Calculated properties

Q: What does r2SCAN meta-GGA give for hexagonal SrCu₆Sb₄ in P-6, No. 174?
A: The optical absorption per unit volume of a small spherical particle in water between 400 and 700 nm is 15 μm²/μm³ and the optical absorption per unit volume of a small spherical particle in water between 700 and 1350 nm is 5.4 μm²/μm³.

Task: estimate the r2SCAN meta-GGA result for tetragonal Ti₅Mn₂Ga in I4/mmm, No. 139.
Answer: optical absorption per unit volume of a small spherical particle in water between 400 and 700 nm 10 μm²/μm³ and optical absorption per unit volume of a small spherical particle in water between 700 and 1350 nm 3.4 μm²/μm³